According to WC, CoTi3 (P4/mmm) has a total magnetic moment per atom of 0.08 Bohr magnetons per atom. According to HSE06, BaSb2Se4 (P21/c) has a calculated minimum direct energy gap of 1.85 eV. At the rev-vdW-DF2 level, CuAu-ordered GaInP2 shows a volume of 23.2 A^3/atom. According to r²SCAN, Pt2CuB2 (P63/mmc) has a density of 13.65 g/cm3, a cohesive energy of 5.56 eV atom⁻¹ and a DOS(EF) of 0.22 per eV per atom. At the r²SCAN level, BrNZn2 (I-42d) shows an E_f of -0.50 eV atom⁻¹. According to HSE06, layered lithium cobalt dioxide has a calculated band gap of 4.14 eV. At the PET-MAD-S 1.6 (machine-learned potential) level, the (100) surface of TaNb3V2C6 (C2/m) (4.6 Å film) shows a surface energy of 3.52 J m⁻². At the r2SCAN+rVV10 level, tungsten dioxydifluoride (0 1 0) (Fmm2) shows a surface semilocal ionization energy of 9.08 eV and an E_vac − E_CBM (semilocal DFT) of 5.66 eV.